Simulation summary

orthorhombic RbAgUTe3 (Cmcm) / r²SCAN+rVV10 / minimum Ag–Te interatomic distance 2.76 Å / minimum U–Te interatomic distance 3.08 Å / minimum Rb–Te interatomic distance 3.65 Å